According to PET-OMAD-S (machine-learned potential), AgGa<sub>3</sub>As<sub>2</sub>Se<sub>2</sub> (space group P-4m2, tetragonal) has a lowest optical phonon at the zone centre (negative if imaginary) of 41.53 cm⁻¹, a mean lattice thermal conductivity at 300 K of 3.183 W/(m K), a lattice thermal conductivity across the c axis at 300 K of 3.894 W/(m K), a lattice thermal conductivity along the c axis at 300 K of 1.762 W/(m K) and a mean lattice thermal conductivity at 300 K with a single isotope of each element of 3.216 W/(m K).